* Heusler Pd2HfAl in Fm-3m: DFT (PBE) total spin moment 0.00 μB/formula unit
* Zr6RaO13 in #2: r²SCANh magnetic moment per formula unit 0.00 μB
* TiOF2 in #148: DFT (PBEsol) total magnetic moment 0.00 μB/formula unit
* NiMg2S2O2 in #65: TPSS (remark: another spin order may be lower) net magnetisation per formula unit 0.69 μ_B
* BaCa26O54 in #139: r2SCAN meta-GGA magnetic moment per formula unit 0.00 μB
* Li3Mg2PuO6 in C2/m: r²SCAN+U magnetic moment per formula unit 0.00 μB
* alpha-MoCl3 in C2/m: r²SCAN+rVV10 magnetic moment 0.00 μB per formula unit
* MoCoB4 in Pmma: r2SCAN meta-GGA total spin moment 0.00 μB/formula unit
* ScVCr2O6 in R3: LAK (remark: not the ground state) magnetic moment 8.0 μB/formula unit
* Tl4CsF5 in #40: DFT (PBE) magnetic moment 0.00 μB/formula unit
* InFeHf2 in #123: PBEsol+SOC magnetic moment 0.00 μB/formula unit
* IrZr in #63: r2SCAN meta-GGA magnetic moment 0.00 μB per formula unit
* InAuEu in #62: DFT (PBE) magnetic moment 7.04 μB/formula unit
* SrKSiTe3 in #14: r2SCAN meta-GGA total spin moment 0.00 μB per formula unit
* Ga2CoRh3 in #164: DFT-LDA (remark: another spin order may be lower) magnetic moment per formula unit 2.69 μB
* MnAgP2O7 in #14: r²SCAN+U total magnetic moment 4.00 μB per formula unit
* GaZnAsS in #160: r²SCAN+rVV10 M_tot 0.00 μB per formula unit
* BaBeH4 in P42/nmc: r2SCAN meta-GGA total spin moment 0.00 μB/formula unit
* Sr3Sc2Ge3O12 in Ia-3d: HSE06 hybrid DFT magnetic moment 0.00 μB per formula unit
* Ni4Mn in #87: r2SCAN meta-GGA net magnetic moment 6.48 μB/formula unit
* MoCs2I6 in #164: DFT (PBEsol) (remark: another spin order may be lower) total spin moment 2.00 μB/formula unit
* CaAl2Ge2 in P-3m1: r²SCANh magnetic moment 0.00 μB/formula unit
* V2O2Se in #109: DFT-LDA (remark: another spin order may be lower) magnetic moment 2.24 μB/formula unit
* In3Ir12WB2 in #115: r2SCAN meta-GGA magnetic moment 0.00 μB/formula unit
* KYZrO4 in Pmc21: r2SCAN meta-GGA net magnetic moment 0.00 μB/formula unit
* ν-DyBO3: r2SCAN meta-GGA (remark: 4f moments left out) total magnetic moment 0.00 μB/formula unit
* Ag2CaTe2 in #164: r²SCAN+rVV10 net magnetisation per formula unit 0.00 μ_B
* WVS3Se in #156: DFT-LDA magnetic moment 0.00 μB/formula unit
* tetragonal Ni3La4O10: DFT (PBEsol) (remark: doubtful) magnetic moment 0.44 μB/formula unit
* Be3MgTe2Se2 in #31: r2SCAN meta-GGA magnetic moment per formula unit 0.00 μB
* RhRuMnHf in #216: mBEEF (remark: other calculations of this phase find no net moment) net moment 4.46 μB/formula unit
* GdP in #225: r2SCAN meta-GGA total spin moment 0.00 μB per formula unit